At the LDA against the same mixture relaxed again level, CrAl3 (space group I4/mmm) (compare: mixture) shows an energy above the competing phase assemblage in the local-density approximation of -71 meV/atom.